Calculated properties

crystal & space group & functional & remark & total magnetic moment [μB/formula unit] \\
\hline
Hg3FeF6 & R-3 & r2SCAN+U & - & 0.00 \\
PbCu2MnCl8 & P-1 & r2SCAN+U+rVV10 & - & 3.0 \\
VMnSr$_2$O$_6$ & Fm-3m & TPSS & doubtful; other calculations of this phase find no net moment & 2.00 \\
KFeI4 & P-4 & PBEsol+U & - & 0.00 \\
HfCuLi$_2$O$_4$ & I-4m2 & DFT-r2SCAN & - & 0.00 \\
V$_2$Fe$_4$SrO$_{12}$ & R-3 & r2SCAN+U & - & 0.00 \\
K3NaSn2O6 & C2/m & DFT-r2SCAN & - & 0.00 \\
cobalt orthosilicate & Pnma & r2SCANh & - & 1.50 \\